Computed values

According to r²SCAN+U, Co<sub>2</sub>Te<sub>3</sub>O<sub>8</sub> in C2/c has a field gradient Vzz (Co) of -7.07 ×10²¹ V/m², a field gradient's asymmetry (Co) of 0.66, a quadrupole coupling size (Co) of 71.8 MHz and a highest NQR line (Co) of 14.7 MHz.

According to DFT-r2SCAN, LiTh<sub>2</sub>Ir<sub>4</sub>Si<sub>3</sub> (lithium thorium iridium silicide) in P-4m2 has a field gradient Vzz (Li) of 0.09 ×10²¹ V/m², a field gradient's asymmetry (Li) of 0.00, a quadrupole coupling size (Li) of 0.083 MHz, a highest NQR line (Li) of 0.042 MHz and a field gradient Vzz (Th) of -22.4 ×10²¹ V/m².